compound	space group	case	theory	remark	result
Cu2HgSiSe4	Pmn21	Li on Hg's site	HSE06	-	(0/1-) thermodynamic transition level above the valence band edge 0.04 eV; (0/1-) thermodynamic transition level below the conduction band edge 1.01 eV
In2AlN3	Cmc21	Al vacancy	r2SCAN with HSE06 band edges	further charges may be stable	(1-/2-) thermodynamic transition level above the valence band edge 2.05 eV; (1-/2-) thermodynamic transition level below the conduction band edge 0.01 eV
AgMg2AlSe4	I-42m	Mg on Ag's site	HSE06	-	(1+/0) thermodynamic transition level above the valence band edge 2.86 eV; (1+/0) thermodynamic transition level below the conduction band edge 0.05 eV
rhombohedral BiSb3Te6	R-3m, rhombohedral	F atom occupying a Te lattice site, 18h position, fractional coordinates 0.16, 0.84, 0.12	HSE06	further charges may be stable	(1+/1-) thermodynamic transition level above the valence band edge 0.36 eV; (1+/1-) thermodynamic transition level below the conduction band edge 0.16 eV